Within GGA-PBEsol, tetragonal Mo5NiGe2 (I4/mcm) is found to have a magnetic moment of 0.00 μB/formula unit.